Formula & Symmetry & Theory & Shortest wavelength with anomalous dispersion in a waveguide [nm] \\
\hline
SnGe$_2$O$_6$ & P4$_2$/mnm, #136 & MPB, on r2SCAN with the gap of HSE06 & 546 \\